Simulation summary

We ran r²SCAN on the (311) surface plane of Zr-Cu-Al compound Zr₆Cu₁₆Al₇ (Fm-3m) and found that its surface energy is 2.12 J/m².

When the sodium calcium magnesium bromide Na₂CaMgBr₆ (R3) is calculated with PET-MAD-S 1.6 (machine-learned potential), the G_Hill is 11.59 GPa, the Young's modulus (Voigt–Reuss–Hill average) is 30.14 GPa, the C11 is 38.50 GPa, the C12 is 16.17 GPa, the C13 is 19.43 GPa and the C33 is 38.77 GPa.

When the rubidium silver tin selenide Rb₂Ag₂SnSe₄ (C222) is calculated with WC, the theoretical E_gap is 0.84 eV.

When ruthenium-99 Mössbauer spectra of La-Ru-Pd compound La₆Ru₂Pd (C2/m) is calculated with r²SCAN, the Ru isomer shift relative to Ru metal is 0.34 mm/s, the quadrupolar coupling constant at the Ru nucleus is -0.47 mm/s, the principal component of the electric field gradient at the ruthenium site is -6.05 ×10²¹ V/m² and the electric field gradient asymmetry η at the ruthenium nucleus is 0.70.